Calculated properties

| formula | symmetry | functional | remark | total magnetic moment [μB/formula unit] |
|---|---|---|---|---|
| HNiOCl | R3m | HISS | other calculations of this phase find no net moment | 2.0 |